Compound, Symmetry, Functional, Remark, S-wave velocity of the polycrystalline material [km s⁻¹], Elastic Debye temperature θD [K]
Li2PbMnCl6, R-3, GGA-PBEsol, -, 1.971, 229.4
Y2ScAlN4, C2/m, r²SCAN, -, 4.680, 670.4
LaAg2Au2 intermetallic, Immm, GGA-PBEsol, -, 1.189, 145.9
Nb2V4MoMn intermetallic, Cmmm, SevenNet-0 (machine-learned potential), -, 1.837, 255.1
KTlCu2Br4 (potassium thallium copper bromide), I222, GGA-PBEsol, -, 1.010, 109.5
Cd1 Ga1 In1 S2 Te2, P1, GGA-PBEsol, -, 1.824, 198.9
FePtMnNi5 intermetallic, P4/mmm, GGA-PBEsol, -, 3.083, 455.2
Ta3AgAu, I4mm, GGA-PBEsol, doubtful: it relaxed to a cell whose proportions differ from the given one's by over 8%, 2.119, 274.3
CoPtNi3Al5 intermetallic, I4mm, MACE-MPA-0 (machine-learned potential), -, 2.926, 422.0
O2 Sc6 Si1 Sn1, Fm-3m, MACE-MPA-0 (machine-learned potential), -, 3.356, 430.0
Ag2 Bi3 Na1 S8 Zr1, C2/m, MACE-MPA-0 (machine-learned potential), -, 1.644, 189.9
Al2S2Se, Imm2, GGA-PBEsol, -, 2.650, 311.2